{"formula": "La3TiAs5", "sg": "P63/mcm", "xc": "HSE06 + spin-orbit coupling", "intrinsic thermopower at room temperature with a scattering rate proportional to the density of states [uV/K]": -7, "intrinsic thermopower at 600 K with a scattering rate proportional to the density of states [uV/K]": 12, "intrinsic thermopower at 900 K with a scattering rate proportional to the density of states [uV/K]": 24}